With r²SCAN, we obtain for Ag2Fe4Se2S5 (space group C2) a unit cell volume of 568.9 Å³ and a number of atoms in the cell of 26.

Calculations on cubic SRO with PBE (remark: not the ground state) yield a unit cell volume of 62.47 Å³ and a number of formula units Z of 1.

With r²SCAN+rVV10, we obtain for tetragonal Cu16Mg7Sn8ReTe32 (space group I-42m) a unit cell volume of 3758 Å³ and a number of atoms in the cell of 128.

With PBEsol, we obtain for monoclinic Hf2TiCrN4 (space group P2/m) a unit cell volume of 80.95 Å³ and a number of atoms in the cell of 8.

With r²SCAN, we obtain for hexagonal Hf3Pt2CuZn3 (space group P-62m) a unit cell volume of 149.5 Å³ and a number of formula units Z of 1.

Calculations on orthorhombic Bi3IrO7 (space group Cmcm) with r²SCAN yield a unit cell volume (44 atoms) of 616.9 Å³.

Calculations on tetragonal NpCoB4 (space group P4/mmm) with r²SCAN yield a unit cell volume of 59.58 Å³ and a number of atoms in the cell of 6.

With PBE+D3, we obtain for trigonal In4TeSe2S (space group P3m1) a unit cell volume (8 atoms) of 246.9 Å³.